Computed values

intermetallic BaZnSn in P63/mmc by PET-OMAD-S (machine-learned potential) -> unit cell volume 182.9 Å³, number of formula units Z 2, volume per atom 30.48 Å³
Ti4Co4Sb3As in P-43m by MACE-MPA-0+D3(BJ) (machine-learned potential) -> unit cell volume 191.9 Å³, number of atoms in the cell 12
Cs3K2PuF9 (cesium potassium plutonium fluoride) in P-3m1 by r2SCAN -> unit cell volume (15 atoms) 344.2 Å³
GeIn2Te4 in R-3m by r2SCAN+rVV10 -> unit cell volume (hexagonal axes) 633.7 Å³, number of atoms in the cell 21
TiTaS2 (titanium tantalum sulfide) in Imm2 by PET-MAD-S 1.6 (machine-learned potential) -> unit cell volume 120.8 Å³, number of atoms in the cell 8
Sr2HfRuO6 (strontium hafnium ruthenium oxide) in I4/m by MACE-MPA-0 (machine-learned potential) -> unit cell volume (Z = 2) 265.4 Å³, volume per atom 13.27 Å³
ScCuO2 (scandium copper oxide) in P-421m by HSE06 -> unit cell volume 87.34 Å³, number of formula units Z 2
Ti2Rh2CoCuAl2 in P-4m2 by LDA -> unit cell volume (8 atoms) 103.7 Å³